{"formula": "SrMg2(PO4)2", "sg": "P-3", "case": "at 300 K", "xc": "DFT (r2SCAN)", "phonon frequency below which 50% of the heat is carried [cm-1]": 62, "phonon frequency below which 90% of the heat is carried [cm-1]": 241}
{"formula": "MnOF", "sg": "No. 12", "case": "evaluated at temperature T = 600 K", "xc": "r2SCAN+U", "phonon frequency below which 50% of the heat is carried [cm-1]": 112, "phonon frequency below which 90% of the heat is carried [cm-1]": 351}
{"formula": "Ba3Al4O9", "sg": "P-1", "case": "at 600 K", "xc": "DFT (r2SCAN)", "phonon frequency below which 50% of the heat is carried [cm-1]": 40, "phonon frequency below which 90% of the heat is carried [cm-1]": 319}
{"formula": "BaGe4O9", "sg": "P321", "case": "at 600 K", "xc": "DFT (r2SCAN)", "phonon frequency below which 50% of the heat is carried [cm-1]": 59, "phonon frequency below which 90% of the heat is carried [cm-1]": 304}
{"formula": "ZnV3O8", "sg": "No. 45", "case": "evaluated at temperature T = 300 K", "xc": "r2SCAN+U", "phonon frequency below which 50% of the heat is carried [cm-1]": 50, "phonon frequency below which 90% of the heat is carried [cm-1]": 175}
{"formula": "Mg6Ge2Si", "sg": "No. 71", "case": "evaluated at temperature T = 300 K", "xc": "DFT (r2SCAN)", "phonon frequency below which 50% of the heat is carried [cm-1]": 80, "phonon frequency below which 90% of the heat is carried [cm-1]": 211}